DFT results

- LiCo2Ge [Fm-3m]: DFT-r2SCAN centre of the filled Co d states -1.38 eV